r2SCAN+U predicts that CaLaFeO4 (C2221) has an electron density-of-states effective mass of 8.5 m0, an effective density of states in the conduction band at room temperature of 6.3e+20 cm⁻³, an energy difference from the first conduction band to the next with the same spin of 0.00 eV, a hole eff. mass of 0.94 m0, an effective hole mass for density of states calculations of 2.2 m0 and an effective valence band density of states (300 K) of 8.4e+19 cm⁻³.
r²SCAN predicts that RbLi₂Cd₂F₇ (I4/mmm) has an electron density-of-states effective mass of 0.52 m0, an effective density of states in the conduction band at room temperature of 9.5e+18 cm⁻³, a splitting between the lowest and second-lowest conduction bands of 1.81 eV, a hole eff. mass of 1.1 m0, an effective hole mass for density of states calculations of 3.5 m0 and an effective valence band density of states (300 K) of 1.7e+20 cm⁻³.
r²SCAN gives Sr₂LaTaN₄ (Pmn2₁) an electron density-of-states effective mass of 1.2 m0, an effective density of states in the conduction band at room temperature of 3.1e+19 cm⁻³, a splitting between the lowest and second-lowest conduction bands of 0.23 eV, a hole eff. mass of 2.3 m0, an effective hole mass for density of states calculations of 4.2 m0 and an effective valence band density of states (300 K) of 2.1e+20 cm⁻³.
r²SCAN predicts that Na₄Pu₃AsS₈ (R-3m) has an electron density-of-states effective mass of 15 m0, an effective density of states in the conduction band at room temperature of 1.5e+21 cm⁻³, an energy difference from the first conduction band to the next with the same spin of 0.00 eV, a separation between the spin-up and spin-down conduction band minima of 0.15 eV, an effective hole mass for density of states calculations of 19 m0 and an effective valence band density of states (300 K) of 2.1e+21 cm⁻³.
r2SCAN+U predicts that K₂VF₅ (Immm) has an electron density-of-states effective mass of 37 m0, an effective density of states in the conduction band at room temperature of 5.7e+21 cm⁻³, an energy difference from the first conduction band to the next with the same spin of 1.25 eV, an effective hole mass for density of states calculations of 38 m0, an effective valence band density of states (300 K) of 5.8e+21 cm⁻³ and a valence-band separation Ev1 − Ev2 within the VBM spin channel of 0.00 eV.
r2SCAN+rVV10 predicts that C₁₉H₁₆BrP (P2₁) has an electron density-of-states effective mass of 3.3 m0, an effective density of states in the conduction band at room temperature of 1.5e+20 cm⁻³, a splitting between the lowest and second-lowest conduction bands of 0.01 eV, a hole eff. mass of 3.0 m0, an effective hole mass for density of states calculations of 3.6 m0 and an effective valence band density of states (300 K) of 1.7e+20 cm⁻³.
r2SCAN+rVV10 gives Cs₂SnOS₂ (C2/m) an electron density-of-states effective mass of 0.47 m0, an effective density of states in the conduction band at room temperature of 8e+18 cm⁻³, a splitting between the lowest and second-lowest conduction bands of 1.25 eV, a hole eff. mass of 2.5 m0, an effective hole mass for density of states calculations of 4.8 m0 and an effective valence band density of states (300 K) of 2.7e+20 cm⁻³.
r2SCAN+rVV10 gives C9H8AgN5O3S2 (P21) an electron density-of-states effective mass of 17 m0, an effective density of states in the conduction band at room temperature of 1.7e+21 cm⁻³, a splitting between the lowest and second-lowest conduction bands of 0.00 eV, a hole eff. mass of 7.9 m0, an effective hole mass for density of states calculations of 6.1 m0 and an effective valence band density of states (300 K) of 3.8e+20 cm⁻³.
r²SCAN gives PbTcO₄Cl (Pmn2₁) an electron density-of-states effective mass of 9.4 m0, an effective density of states in the conduction band at room temperature of 7.3e+20 cm⁻³, a splitting between the lowest and second-lowest conduction bands of 0.00 eV, a hole eff. mass of 3.2 m0, an effective hole mass for density of states calculations of 4.2 m0 and an effective valence band density of states (300 K) of 2.1e+20 cm⁻³.
r2SCAN+rVV10 gives WMo₂S₆ (P3m1) an electron density-of-states effective mass of 3.0 m0, an effective density of states in the conduction band at room temperature of 1.3e+20 cm⁻³, a splitting between the lowest and second-lowest conduction bands of 0.00 eV, a hole eff. mass of 0.89 m0, an effective hole mass for density of states calculations of 0.83 m0 and an effective valence band density of states (300 K) of 1.9e+19 cm⁻³.
r2SCAN+rVV10 predicts that Sr₂ScAlSe₅ (Cmc2₁) has an electron density-of-states effective mass of 0.78 m0, an effective density of states in the conduction band at room temperature of 1.7e+19 cm⁻³, a splitting between the lowest and second-lowest conduction bands of 0.30 eV, a hole eff. mass of 1.1 m0, an effective hole mass for density of states calculations of 1.4 m0 and an effective valence band density of states (300 K) of 4.2e+19 cm⁻³.
r2SCAN+rVV10 predicts that C₆H₆MnO₆S (Pnma) has an electron density-of-states effective mass of 4.4 m0, an effective density of states in the conduction band at room temperature of 2.4e+20 cm⁻³, an energy difference from the first conduction band to the next with the same spin of 0.00 eV, an effective hole mass for density of states calculations of 18 m0, an effective valence band density of states (300 K) of 2e+21 cm⁻³ and a valence-band separation Ev1 − Ev2 within the VBM spin channel of 0.00 eV.